DFT results

1. BaxCa1−xSnO3 (x = 0.5)–silver niobate heterointerface, (001) orientation, at the in-plane lattice constant of Ba0.5Ca0.5SnO3: a dielectric-dependent hybrid+SOC (remark: this method failed a lab check: barrier for electrons) conduction-band offset (second layer minus the first layer) -0.535 eV
2. InxGa1−xN (x = 0.125)–gallium nitride heterointerface, (0001) orientation, at the in-plane lattice constant of ZnO: HSE06+SOC conduction-band offset (second layer minus the first layer) 0.295 eV, calculated band gap Eg of the first layer 2.685 eV, calculated band gap Eg of the second layer 3.036 eV